Computed values

SnMoO4 in Pnna, no. 52
functional: r2SCAN meta-GGA
magnetic moment per atom: 0.00 Bohr magnetons per atom

Sc3Al5O12 in Ia-3d, no. 230
functional: r2SCAN meta-GGA
magnetic moment per atom: 0.00 Bohr magnetons per atom

V3AlBi in R-3m, no. 166
functional: r2SCAN+rVV10
remark: the magnetic order is undecided
magnetic moment per atom: 0.00 Bohr magnetons per atom

Ni5Cu2Au2 in Immm, +2% biaxial strain in the (001) plane
functional: DFT (PBEsol)
magnetic moment per atom: 0.20 Bohr magnetons per atom